DFT results

BeGa2GeN4 (I-4, tetragonal), temperature: 300, mass of: Be, mass: 65.4; Boltzmann equation in PET-MAD, on a structure that the potential relaxed and DFT didn't, with Be's mass set to 65.4; relative coherence contribution to the lattice thermal conductivity at 300 K (BTE, machine-learned potential, mass of one element modified) 0.18 %; proportion of heat-carrying phonon scattering due to 4-phonon interactions at 300 K (Peierls-Boltzmann equation, machine-learning force field, one element assigned a different mass) 3.1 %; phonon MFP at 50% κ_L accumulation at 300 K from the MLIP-based BTE with the atomic mass of one element modified 140.2 nm; a-axis phonon thermal conductivity κ_ph at T = 300 K (Boltzmann transport, machine-learned force field, one element's mass artificially changed) 68.64 W/mK; κ_L along b at 300 K (BTE, MLIP, one element's mass modified) 68.64 W/mK; c-axis κ_L at 300 K (MLIP, phonon BTE, one element's mass modified) 60.95 W/mK